{"formula": "orthorhombic La3As2S", "sg": "Immm", "xc": "GGA-PBEsol", "unit-cell volume [Å³]": 326.3, "number of formula units Z": 2}
{"formula": "rhombohedral Mg2Zn2S3Te", "sg": "R3m", "xc": "GGA-PBEsol", "unit-cell volume (hexagonal axes, 24 atoms) [Å³]": 552.8}
{"formula": "body-centered tetragonal niobium(IV) oxide", "sg": "I4_1/a", "xc": "r2SCANh", "unit-cell volume [Å³]": 1120, "number of atoms in the cell": 96}
{"formula": "Cs2TlNiF6", "sg": "Fm-3m", "xc": "LDA", "unit-cell volume [Å³]": 659.8, "number of atoms in the cell": 40}